DFT results

| crystal | space group | theory | remark | excess enthalpy over a mechanical mixture of P4122 Ag₃SbO₄ and P4122 Na₃SbO₄ [meV atom⁻¹] |
|---|---|---|---|---|
| Na9Ag3Sb4O16 | P2 | r²SCAN | doubtful: the cell and its end members may not have kept one structure | 10.17 |